Calculated properties

| Formula | Space group | System | Theory | Harmonic heat capacity at 298 K by PBEsol [J/(mol K)] | measured |
|---|---|---|---|---|---|
| Co2P | Fm-3m | - | PBEsol, harmonic, at constant volume | 63.0 | Co2P (Pnma): heat capacity 64.8 J/(mol K) (298 K) |
| CoBe | Pm-3m | - | PBEsol, harmonic, at constant volume | 38.2 | - |
| Hf₂N | P4₂/mnm, no. 136 | - | PBEsol, harmonic, at constant volume | 63.0 | - |
| YVO₄ | I4₁/amd, no. 141 | element: V | PBEsol, harmonic, at constant volume | 111.6 | heat capacity 115 J/(mol K) (zircon, 298 K) |
| Hf₆CoSb₂ | P-62m, no. 189 | element: Co | PBEsol, harmonic, at constant volume | 216.9 | - |
| La₄O | Pm-3m, no. 221 | - | PBEsol, harmonic, at constant volume | 119.5 | - |
| DyNiIn | P-62m, no. 189 | element: Ni | PBEsol, harmonic, at constant volume | 72.6 | - |
| Fr2CsH3 | P-3m1 | element: H | PBEsol, harmonic, at constant volume | 124.8 | - |
| cementite-type Pd₃P | - | - | PBEsol, harmonic, at constant volume | 92.4 | - |
| MnCoB3 | Cmcm | - | PBEsol, harmonic, at constant volume | 83.5 | - |